Simulation summary

EuTl₃ (space group Pm3̄m, #221) by r2SCAN => largest local spin moment inside an integration sphere 6.92 Bohr magnetons
RbCoInCl6 (space group C2) by r²SCAN+U+rVV10 => conduction-band density-of-states effective mass 4.9 mₑ, effective conduction band density of states (300 K) 2.7e+20 cm^-3, ΔE to next CB (same spin) 0.70 eV, energy of the opposite-spin conduction band minimum above the CBM 0.69 eV, hole effective mass mh* 8.2 mₑ, effective hole mass for density of states calculations 6.9 mₑ
MgRh₃Si₇ (space group R3̄c, #167) by r2SCAN => minimum Rh–Si interatomic distance 2.42 Å, minimum Mg–Rh interatomic distance 3.03 Å
Rb₃TeH (space group Pm3̄m, #221) by HSE06 => calculated smallest valence-to-conduction band gap at the same k-point 3.449 eV
Li3Mn3Sn2 (space group Cmmm), (111) surface by r2SCAN => WF 3.73 eV
Cs3MoF7 (space group P4/mbm) by r²SCAN+U => magnetic moment 0.18 μ_B/atom
BaSr3Pt (space group Cmc21) by r²SCAN+rVV10 (remark: metallic, and in good metals electrons carry most of the heat) => B/G ratio 1.75, longitudinal elastic wave velocity (vl) 2.53 km/s, transverse wave speed cT 1.44 km/s, average speed of sound 1.60 km/s, Debye temperature 133 K, glass limit of κ_lat 0.23 W/(m K)
C5H4N4S (space group Ibam) by r²SCAN+rVV10 => S 3p PDOS per atom integrated over occupied states 4.4, S 3p-band center vs. VBM (occupied states) -1.25 eV
Zr₃BiTe (space group P2₁/m, #11) by r²SCAN+rVV10 (remark: metallic, and in good metals electrons carry most of the heat) => B/G ratio 1.81, longitudinal elastic wave velocity (vl) 4.04 km/s, transverse wave speed cT 2.28 km/s, average speed of sound 2.54 km/s, Debye temperature 260 K, glass limit of κ_lat 0.57 W/(m K)
La₅Ga₂Te₂ (space group Cmce, #64) by r²SCAN+rVV10 => second-order elastic constant C11 91.7 GPa, second-order elastic constant C12 32.2 GPa, second-order elastic constant C13 31.9 GPa, second-order elastic constant C22 86.5 GPa, second-order elastic constant C23 37.4 GPa, second-order elastic constant C33 84.0 GPa
Rb2Na2TiTe4 (space group C222) by r²SCANh => calculated smallest valence-to-conduction band gap at the same k-point 2.219 eV
EuBiO₂F (space group P2₁/m, #11) by r2SCAN => zz component of the Bi electric-field-gradient tensor in its principal axis system -50.0 ×10²¹ V/m², asymmetry parameter of the electric field gradient at Bi 0.33, Bi quadrupolar coupling magnitude 510 MHz, frequency of the uppermost Bi NQR line 84.3 MHz, zz component of the F electric-field-gradient tensor in its principal axis system 0.83 ×10²¹ V/m², asymmetry parameter of the electric field gradient at F 0.58